DFT results

With r²SCAN0, we obtain for Ba2SrB2O6 [C2/c] a magnetic moment of 0.00 μB/formula unit. Calculations on CuCd2MgO4 [R3m] with DFT-HSE06 (remark: another spin order may be lower) yield a magnetic moment of 1.00 μB per formula unit.